Calculated properties

TiAg2Zn4 in Cmmm, orthorhombic by r²SCAN => ΔEf -0.07 eV per atom
Zr3NiPdAuAl3 in P-6, hexagonal by r²SCAN => ΔEf -0.73 eV per atom